| Compound | Symmetry | Functional | Volume of the unit cell [Å³] | Number of formula units Z |
|---|---|---|---|---|
| Hf2O | Pnnm | r²SCAN | 90.96 | 2 |